Calculated properties

At the HSE06 level, TlFeCr$_{2}$O$_{8}$ [C2/m, No. 12] shows a computed band gap of 2.95 eV.